B3 ZnO by strained cells' stresses (r2SCAN) -> longitudinal elastic modulus (AMSET input) 205 GPa
PbBi₂Te₄ in R-3m, temperature: 600, bands: hse06, carriers: holes, doping: 19 by strained cells' stresses (r2SCAN+rVV10) -> longitudinal elastic modulus (AMSET input) 52 GPa